Calculated properties

Compound; Space group; Functional; Remark; Result
monoclinic Sn2P2S6; #7; revPBE; it relaxed far from the starting structure; "volume of the conventional unit cell 776.0 Å³; number of formula units Z 2; volume per atom 38.80 Å³"
orthorhombic intermetallic MnNiAu; #63; r²SCAN; -; volume of the conventional unit cell (Z = 4) 169.6 Å³